Computed values

compound & symmetry & method & adsorption energy of atomic carbon at the GGA-RPBE level [eV] \\
\hline
WC-type MoN(10-10) surface & #187 & RPBE & 2.47 \\